First-principles data

r2SCAN+rVV10 predicts that K2AlBr5 (I4mm) has an energy above the convex hull of 75 meV/atom, a cohesive energy per atom of 3.22 eV/atom and a theoretical density of 3.13 g/cm^3.